{"formula": "Mg-Pd-Pt-Cu compound MgPdPtCu", "sg": "#216", "xc": "DFT-r2SCAN", "volume of the conventional unit cell [Å³]": 227.8, "number of atoms in the cell": 16, "volume per atom [Å³]": 14.24}
{"formula": "K3GaV2O8", "sg": "C2", "xc": "DFT-r2SCAN", "volume of the conventional unit cell [Å³]": 445.2, "number of formula units Z": 2}